When Sn₄PbGeS₂Te₄ in Cm is calculated with PET-OMat-S (machine-learned potential), the lowest zone-center optical phonon frequency (negative if imaginary) is 33.70 1/cm.
When TiIrRhIn in I4̄m2 is calculated with PBEsol, the lowest zone-center optical phonon frequency (negative if imaginary) is 138.6 1/cm.
We ran PBEsol on Cs₂Al₂As₂S in C2/m (at 6 GPa) and found that its lowest zone-center optical phonon frequency (negative if imaginary) is 57.69 1/cm.
We ran HSE06+D3(BJ) on Ga₃Al₃TeSe₂S₃ in P31m (-1% biaxial strain in the (0001) plane) and found that its lowest zone-center optical phonon frequency (negative if imaginary) is 64.98 1/cm.
We ran r2SCAN on CaNi₃ZnAl in P2/m (-1.5% uniaxial strain along [100]) and found that its lowest zone-center optical phonon frequency (negative if imaginary) is 123.3 1/cm.
When SnSe₂ (tin diselenide) in R3̄m (on the lattice of ZrSe2) is calculated with rVV10, the lowest zone-center optical phonon frequency (negative if imaginary) is 96.77 1/cm.
When K₂CdSn in Cmcm is calculated with SevenNet-0 (machine-learned potential), the lowest zone-center optical phonon frequency (negative if imaginary) is 37.80 1/cm.
We ran PBEsol on Cs2SeF2Cl4 in I4/mmm (+0.75% uniaxial strain along [110]) and found that its lowest zone-center optical phonon frequency (negative if imaginary) is -29.14 1/cm, its mean electronic dielectric constant ε∞ is 3.050 and its directionally averaged long-wavelength refractive index is 1.746.
When ZrP in P63/mmc is calculated with PBEsol, the lowest zone-center optical phonon frequency (negative if imaginary) is 158.4 1/cm.
We ran r2SCAN on Ag₂CdGeS₄ in I4̄2m (-1% uniaxial strain along [100]) and found that its lowest zone-center optical phonon frequency (negative if imaginary) is 34.30 1/cm.
We ran PBEsol on K₂ThSnS₄ in P2/m (on the lattice of Rb2ThSnS4) and found that its lowest zone-center optical phonon frequency (negative if imaginary) is 41.12 1/cm.
We ran PBEsol on VNi₂Al₃ in P4/mmm and found that its lowest zone-center optical phonon frequency (negative if imaginary) is 140.4 1/cm.